Simulation summary

monoclinic Sr2InTaO6 (No. 12), substitutional Pm on the Sr site; r2SCAN with HSE06 band edges (remark: 4f levels left out); transition level above valence band (+1/0): 5.11 eV; transition level below conduction band (+1/0): 0.61 eV; transition level above valence band (0/-1): 5.17 eV; transition level below conduction band (0/-1): 0.55 eV
monolayer MoSe2 on Td-WTe2; r2SCAN+rVV10 with HSE06 band edges (remark: this method failed a lab check: a barrier's change between two contacts, against spectra); electron barrier: 0.855 eV; hole barrier: 0.95 eV
monoclinic Ag2CdSnTe3S (No. 8), (010) slab, terminated by Ag over 2 Te, from the bulk band edges; hybrid DFT (HSE06); surface electron affinity: 5.01 eV
orthorhombic CsKZnPb (No. 40), in the CsKCdPb lattice; hybrid DFT (HSE06); computed band gap: 0.31 eV
Zr2Au6Al (C2/m); DFT (r2SCAN); reflectance (450 nm): 51 %; reflectance (550 nm): 52 %; reflectance (633 nm): 52 %; reflectance (650 nm): 52 %
monoclinic Al2GeBr8 (No. 12); r2SCAN+rVV10; rms displacement at 298 K (Al, a): 0.162 Å; rms displacement at 298 K (Al, b): 0.197 Å; rms displacement at 298 K (Al, c): 0.150 Å; rms displacement at 298 K (Ge, a): 0.165 Å; rms displacement at 298 K (Ge, b): 0.220 Å; rms displacement at 298 K (Ge, c): 0.158 Å
Ga2BAs3 (Cmc21); DFT-PBEsol (remark: doubtful: the gap is so narrow that the bands may be inverted); hole mass (harmonic mean over directions): 0.147 m_e
monoclinic HfTi2Ni3PdAs4 (No. 6); DFT (r2SCAN); mean phonon frequency (Hf): 122 cm-1; mean phonon frequency (Ti): 219 cm-1; mean phonon frequency (Ni): 182 cm-1; mean phonon frequency (Pd): 135 cm-1; mean phonon frequency (As): 195 cm-1
Ta2Ti3WMo10 (Pmmm); DFT-PBEsol; bulk modulus: 240 GPa
monoclinic Ra2UAmO6 (No. 12); r2SCAN+U; energy above hull: 0.0 meV/atom; density: 9.64 g/cm³
La2ScPt4Al3 (P-4m2); DFT (r2SCAN); plasma frequency: 4.02 eV; rms Fermi velocity: 4.56 ×10⁵ m/s; resistivity times mean free path: 14.8 ×10⁻¹⁶ Ω m²; lowest plasma frequency: 2.38 eV; highest plasma frequency: 4.63 eV; resistivity times mean free path along best axis: 11.2 ×10⁻¹⁶ Ω m²
tetragonal La4ZnGa3 (No. 139); DFT (r2SCAN); interband ε2 (3 eV): 10; interband ε2 (5 eV): 7.1
tetragonal ordered VW0.5Mo2.5 (No. 139); DFT (r2SCAN); colour CIELAB (L*): 81; colour CIELAB (a*): 1; colour CIELAB (b*): 1; colour CIELAB (C*): 1
rhombohedral LaMg3Sb3 (No. 148); HSE06 with spin–orbit coupling; undoped conductivity over relaxation time (600 K): 0.00072 ×10¹⁸ per Ω m s; undoped conductivity over relaxation time (900 K): 0.028 ×10¹⁸ per Ω m s
cubic MnCo2As (No. 225); DFT (r2SCAN); interband ε2 (3 eV): 25; interband ε2 (5 eV): 6.3
monoclinic K6AuH2F3 (No. 12); hybrid DFT (HSE06); computed band gap: 3.39 eV